First-principles data

Formula; Space group; Theory; Remark; Result
LaCuO₂; Pnma, orthorhombic; r²SCAN; -; net magnetic moment 0.00 μB per formula unit
NaCu₂ScSi₂Se₆; C2, monoclinic; r2SCAN+rVV10; -; net magnetic moment 0.00 μB/formula unit
SbTe₂; R3̄m, rhombohedral; r2SCAN+D4; -; total magnetic moment 0.00 μB/formula unit
CaFeSi; P6₃/mmc, hexagonal; PBE; another spin order may be lower; magnetic moment 1.14 μB/formula unit
MnAuS₂; R3̄m, rhombohedral; r²SCAN; -; net magnetic moment 4.0 μB per formula unit
V₂W₂O₁₁; P1̄, triclinic; r2SCAN+D4; -; net magnetic moment 0.00 μB/formula unit
ScZrAsP; P4/nmm, tetragonal; r2SCAN+rVV10; -; net moment per formula unit 0.00 μB
CuSb; P3̄m1, trigonal; r²SCAN; -; net magnetic moment 0.00 μB per formula unit
Cs₂MoS₄; Pnma, orthorhombic; r2SCAN+rVV10; -; total magnetic moment per formula unit 0.00 μ_B
Zr₃MnB₇; Cmcm, orthorhombic; r²SCAN; -; magnetic moment 1.74 μB per formula unit
Ba₄In₆O₁₃; Iba2, orthorhombic; HSE06; -; magnetic moment 0.00 μB/formula unit
Fe₃GeTe₂; P6₃/mmc, hexagonal; r2SCAN+D3(BJ); -; magnetic moment 7.05 μB/formula unit
MnLi3; P4/mmm; vdW-DF2; -; magnetic moment 0.00 μB per formula unit
CrAs₂; Pnn2, orthorhombic; mBJ; -; net moment 0.00 μB/formula unit
CuAlSn2; P21; r²SCAN; -; net moment 0.00 μB/formula unit
CoNi₂Zn₂P₂S₂; Pmm2, orthorhombic; r2SCAN+rVV10; -; total magnetic moment per formula unit 0.00 μ_B
MnSO₄; P1̄, triclinic; r2SCAN+U; -; magnetic moment 0.00 μB per formula unit
RbNa₃SnO₃; P2₁, monoclinic; r²SCAN; -; net magnetic moment 0.00 μB per formula unit
K₆IrF₁₂; R3̄, rhombohedral; r²SCAN; -; magnetic moment 3.00 μB/formula unit
Sc5Si6; Cmmm; r²SCAN; -; total spin moment per formula unit 0.00 μB
Sc₂₃TcSe₂₄S₂₄; P1, triclinic; r²SCAN; the magnetic order is undecided; magnetic moment per formula unit 2.00 μB
Zr24SbO47; P1; r²SCAN; the magnetic order is undecided; total spin moment 1.00 μB/formula unit
CaPdSi; P2₁/c, monoclinic; r2SCAN+rVV10; -; net moment per formula unit 0.00 μB
K₃CoO₄; I4̄2m, tetragonal; r2SCAN+U; -; total magnetization 0.00 μB per formula unit